Computed values

LaY2Zn4Si4 (Immm); r²SCAN; R(450 nm) 49 %; R(550 nm) 49 %; R(633 nm) 49 %; R(650 nm) 50 %
orthorhombic Zn10AgCa (Pmmm, #47); r²SCAN; density of states at the Fermi level 0.31 per eV per atom
tetragonal YB2C2 (I4/mcm, #140); GGA-PBEsol; cell volume per atom 10.0 Å³ per atom
monoclinic TiPaCl6 (C2/m, #12); HSE; computed lowest direct bandgap 2.34 eV
monoclinic Ga7BN8 (Cm, #8), gallium self-interstitial; r2SCAN with HSE06 band edges (remark: further charges may be stable); number of unpaired electrons in the +3 charge state 0.00; number of unpaired electrons in the +2 charge state 1; number of unpaired electrons in the +1 charge state 0.00
(301) orthorhombic yttrium cobaltite surface, without spin polarization; r²SCAN (remark: may be polar); surface energy σ 1.91 J m⁻²
monoclinic Ag3Pd2Y2 (C2/m, #12); r²SCAN; V_zz at the Y nucleus 3.95 ×10²¹ V/m²; quadrupole asymmetry parameter for yttrium 0.28; V_zz at the Pd nucleus 12.7 ×10²¹ V/m²; quadrupole asymmetry parameter for palladium 0.77; magnitude of C_Q(Pd) 203 MHz; highest Pd NQR frequency 55.6 MHz
trigonal InAu2PdCo (P3m1, #156); r²SCAN; cell volume per atom 18.2 Å³ per atom